DFT results

[r²SCAN] tetragonal Pt₃Ga₂Si₄ [I4/mmm]: shear modulus G = 33 GPa, elastic modulus (E) = 92 GPa
[r²SCAN] tetragonal Zr₃ZnIn₂ [P4/mmm]: shear modulus G = 51.4 GPa, elastic modulus (E) = 132 GPa, Poisson's ratio = 0.29, ρ = 7.60 g/cc, K = 103 GPa, universal anisotropy index A^U = 0.59
[r2SCAN+U] MnSnGeO6 [P42nm]: shear modulus G = 122 GPa, elastic modulus (E) = 311 GPa, Poisson's ratio = 0.28, ρ = 6.19 g/cc, K = 228 GPa, universal anisotropy index A^U = 1.4
[r²SCAN] triclinic Ca₁₆Hf₁₅TeO₄₈ [P1]: shear modulus G = 94 GPa, elastic modulus (E) = 238 GPa
[r²SCAN] orthorhombic La₆PtAg₅ [Cmmm]: shear modulus G = 15.8 GPa, elastic modulus (E) = 43.5 GPa, Poisson's ratio = 0.38, ρ = 8.00 g/cc, K = 59.5 GPa, universal anisotropy index A^U = 0.07
[r²SCAN] PrAu3Al7 [R-3c]: shear modulus G = 71.3 GPa, elastic modulus (E) = 176 GPa, Poisson's ratio = 0.23, ρ = 7.59 g/cc, K = 109 GPa, universal anisotropy index A^U = 0.23
[r²SCAN] UPdSn [P63/mmc]: shear modulus G = 53.7 GPa, elastic modulus (E) = 139 GPa, Poisson's ratio = 0.29, ρ = 12.3 g/cc, K = 109 GPa, universal anisotropy index A^U = 0.07
[r²SCAN] tetragonal Y₅Cu₄Au [P4/mmm]: shear modulus G = 36.9 GPa, elastic modulus (E) = 95.6 GPa, Poisson's ratio = 0.30, ρ = 6.99 g/cc, K = 78.0 GPa, universal anisotropy index A^U = 0.01
[r²SCAN] monoclinic La₂PdScO₆ [C2/m]: shear modulus G = 58.9 GPa, elastic modulus (E) = 157 GPa, Poisson's ratio = 0.33, ρ = 6.57 g/cc, K = 148 GPa, universal anisotropy index A^U = 0.60
[r²SCAN] cubic HoPt₃ [Pm3̄m]: shear modulus G = 80.2 GPa, elastic modulus (E) = 211 GPa, Poisson's ratio = 0.32, ρ = 18.4 g/cc, K = 194 GPa, universal anisotropy index A^U = 0.26
[r²SCAN] Chevrel-phase SmMo₆S₈: shear modulus G = 48.6 GPa, elastic modulus (E) = 124 GPa, Poisson's ratio = 0.28, ρ = 5.91 g/cc, K = 89.5 GPa, universal anisotropy index A^U = 0.89
[r2SCAN+rVV10] orthorhombic Ag₂SnSe₂S [Cmc2₁]: shear modulus G = 11 GPa, elastic modulus (E) = 31 GPa
[r2SCAN+U] monoclinic Mn₃O₄F₂ [P2₁/c]: shear modulus G = 66.0 GPa, elastic modulus (E) = 173 GPa, Poisson's ratio = 0.31, ρ = 4.68 g/cc, K = 147 GPa, universal anisotropy index A^U = 1.7
[r²SCAN] Ti2PtGa [P4/mmm]: shear modulus G = 55.1 GPa, elastic modulus (E) = 148 GPa, Poisson's ratio = 0.35, ρ = 9.64 g/cc, K = 160 GPa, universal anisotropy index A^U = 2.0
[r²SCAN] Ba2Ag3ZnGa4 [P-4m2]: shear modulus G = 18.6 GPa, elastic modulus (E) = 50.2 GPa, Poisson's ratio = 0.35, ρ = 6.76 g/cc, K = 54.2 GPa, universal anisotropy index A^U = 1.3
[r²SCAN] rhombohedral CsTlO₂ [R3̄m]: shear modulus G = 22.5 GPa, elastic modulus (E) = 61.7 GPa, Poisson's ratio = 0.37, ρ = 8.37 g/cc, K = 79.9 GPa, universal anisotropy index A^U = 2.1